DFT results

Calculations on Ti3Nb3GeSi2 [No. 189] with r²SCAN yield a nearest-neighbour bond length d(Ti–Ge) of 2.51 Å, a nearest-neighbour bond length d(Ti–Si) of 2.58 Å and a nearest-neighbour bond length d(Nb–Si) of 2.72 Å.

With r²SCAN+D4, we obtain for NbPtMoS7(2 0 -3) surface [No. 12] a work function Φ of 5.23 eV.

With r²SCAN+U, we obtain for Ca2CuNi2V3O12 [No. 14] a ρ of 4.02 g/cm^3 and an energy relative to the most stable decomposition products of 28 meV atom⁻¹.

With WC, we obtain for MnTe4 [No. 124] (remark: not the ground state) a density of states within about 0.4 eV of the Fermi energy of 0.622 states/eV per atom, a spin polarisation of the electronic states near the Fermi level of 40.72 % and a maximum local spin moment of 2.986 μ_B.

With PBEsol+SOC, we obtain for Eu2CdBi2 [No. 36] a computed band gap of 0.00 eV.

With r²SCAN, we obtain for Ti3PdN [No. 221] a free-carrier plasma frequency of 3.44 eV, a root-mean-square Fermi velocity of 3.83 ×10⁵ m/s and a product of resistivity and mean free path of 16.6 ×10⁻¹⁶ Ω m².

Calculations on Sr4Sb2Se [No. 55] with r²SCAN+rVV10 yield a magnetization M of 0.00 μ_B/atom.

Calculations on Ta3NbAs4S4 [No. 6] with r²SCAN yield an average of the 3 shortest interatomic distances from the S site of 2.563 Å.

Calculations on ordered Hf0.5Zr0.5Co2 [No. 216] with r²SCAN yield a magnetization of 0.57 T and a P(E_F) of 21 %.

Calculations on C8H5LiO4 [P21/c] with r²SCAN+rVV10 yield a valence-band hole effective mass at an angle of 10° to the reciprocal axis a* of 1.0 mₑ, a hole effective mass at 10° from the c axis of 5.3 mₑ and an effective mass of holes in the b direction of 34 mₑ.

Calculations on SrNiRuP2 [I-4m2] with r²SCAN yield an elastic shear modulus of 39.3 GPa, a Young's modulus of elasticity of 102 GPa, a ν of 0.30, a ρ of 5.80 g/cm^3, a bulk modulus of 86.3 GPa and a universal elastic anisotropy index of 0.56.

Calculations on Ti3O4 [No. 42] with r²SCAN+U shifted to the HSE06 gap yield a refractive index at 589 nm for light polarized along a of 2.52, a refractive index at 589 nm for light polarized along b of 5.23 and a refractive index n_c at 589 nm of 2.48.

Calculations on K2MnSnI6 [R-3] with r²SCAN+U+rVV10 shifted to the HSE06 gap yield a computed absorption onset relative to the band gap of 0.21 eV, a direct optical absorption onset E_onset at 10 μm⁻¹ of 3.01 eV, an optical absorption coefficient for vertical transitions at a wavelength of 589 nm of 0.00 per μm and a limiting efficiency of a 0.5-micrometre-thick solar cell based on the direct absorption spectrum of 6.6 %.

With PBE0, we obtain for the N-F pair (N_{O}–F_{O}) in rutile SnO2 (remark: F_O–N_O(+5) may not be converged; the host may rearrange around F_O–N_O(+5)) a (5+/+) thermodynamic transition level above the valence band edge of 0.88 eV.

Calculations on PbCd2ZnSe4 [No. 6] (+1.2% biaxial strain in the (001) plane) with HSE yield a largest Zn–ligand distance in the first coordination shell of 2.594 Å and a relative change in the (001) interplanar spacing of -0.841 %.

Calculations on Y5AuIn4 [No. 123] with AM05 yield a density of states within about 0.2 eV of the Fermi energy of 0.723 states/eV per atom.

Calculations on a-Ti0.8Al0.2O1.9/4H-SiC with dielectric-dependent PBE0 (remark: a learned potential made the glass) yield a computed band-gap energy of the gate insulator of 4.718 eV.

With r²SCAN+rVV10, we obtain for Tl2PdBr2Cl2 [Cmmm] an enthalpy of formation of -0.87 eV atom⁻¹.

With r²SCAN+rVV10 with HSE06 band edges, we obtain for I4/mmm Sr2TiO4(001)/P4/nmm Bi2OS2(001) a VBO (film − the substrate) of -1.29 eV.

With LDA+U, we obtain for Heusler YCu2In [No. 225] a lowest zone-center optical phonon frequency (negative if imaginary) of 110.5 1/cm.

With r²SCAN, we obtain for Ca4Sn5Ge2 [P2/m] a R at λ = 450 nm of 52 %, a R at λ = 550 nm of 48 %, a R at λ = 633 nm of 54 % and a R at λ = 650 nm of 55 %.

With r²SCAN, we obtain for La2AlP3 [No. 15] a single-crystal elastic constant C46 of 1.8 GPa.

With r²SCAN, we obtain for Ga2AlAs3 [No. 156] (on the lattice of Ga2AlP3) a mean nearest-neighbour distance of 2.361 Å and an average of the 4 shortest interatomic distances from the As site of 2.363 Å.

With r²SCAN, we obtain for the (001) surface of Dy2HfS5 [Pnma] a surface energy σ of 0.54 J m⁻².

With r²SCAN, we obtain for the (0001) surface of Zr5AgSb3 [P63/mcm] (ending in half a plane of Zr2Ag over Zr3Sb3) a scalar surface stress ½ Tr f (positive if tensile) of 1.7 N/m.

Calculations on NiPt(CN)6 [No. 225] (at 300 K) with r²SCAN yield a heat capacity at constant volume (C_v) of 1.43 MJ/(m³ K).

With r²SCAN+rVV10, we obtain for the scheelite-type SrMoO4(112)–Re(0001) interface an interlayer distance at the interface of 1.28 Å.

With r²SCAN, we obtain for Ta4SiB [P4/mcc] an interband contribution to ε_2 at 3 eV of 17 and an interband contribution to ε_2 at 5 eV of 10.

With r²SCAN+rVV10, we obtain for C6H8CdClO3P [No. 15] a nearest-neighbour bond length d(H–Cl) of 2.25 Å.

With r²SCAN, we obtain for Rh3Ga5 [No. 2] a single-crystal elastic constant C44 of 67.0 GPa, a single-crystal elastic constant C55 of 63.8 GPa, a single-crystal elastic constant C66 of 50.7 GPa, a single-crystal elastic constant C14 of -8.9 GPa, a single-crystal elastic constant C15 of -0.2 GPa and a single-crystal elastic constant C16 of -2.0 GPa.

With r²SCAN, we obtain for Co2Se3 [No. 167] an α_s (opaque sample) of 49 %, a daylight transmittance of a 10 nm film of 21 %, an energy width ΔE of the hyperbolic window of 0.00 eV and an average imaginary part of the interband relative permittivity (800–2500 nm) of 24.

Calculations on La2Au4Ga3Al [P-4m2] with r²SCAN yield a R at λ = 450 nm of 48 %, a R at λ = 550 nm of 57 %, a R at λ = 633 nm of 55 % and a R at λ = 650 nm of 55 %.